Compound & Space group & Functional & Remark & Result \\
\hline
Na5Co2Al3O10 & R-3m & r²SCAN+rVV10 & - & total magnetic moment per formula unit 0.00 μB \\
Ni(VO)2(PO4)2·4H2O & I4/m & r²SCAN+U & - & magnetic moment per formula unit 4.00 μB \\
WTc3 & P63/mmc & r2SCAN & - & total magnetic moment 0.00 μB/formula unit \\
BaMg30B42 & P31m & r2SCAN & - & magnetic moment 0.00 μB/formula unit \\
CsEuS2 & R-3m & r²SCAN+rVV10 & - & magnetic moment 6.0 μB/formula unit \\
Na2TlSbTe4 & I-42m & r²SCAN+rVV10 & - & net magnetic moment 0.00 μB/formula unit \\
La3FeInS7 & P63 & LDA & not the ground state & total magnetic moment per formula unit 4.00 μB \\
Mn3SiC & I4/mcm & BEEF-vdW & doubtful & magnetic moment per formula unit 0.88 μB \\
CrTeSe4 & P2/m & r²SCAN+rVV10 & the magnetic order is undecided & net magnetic moment 2.17 μB per formula unit \\
BaPt & P63/mmc & r2SCAN & - & magnetic moment 0.00 μB per formula unit \\
RbLuNiO3 & Cmcm & r²SCAN+U & - & total spin moment 0.00 μB per formula unit \\
AgGa5Te8 & P-42m & r²SCAN+rVV10 & - & total magnetization 0.00 μB per formula unit \\